CaLaPtZn (Amm2) by PBEsol + spin-orbit coupling => highest phonon energy 24 meV
Y3NiPt2Zn3 (P-62m) by PBEsol + spin-orbit coupling => highest phonon energy 26 meV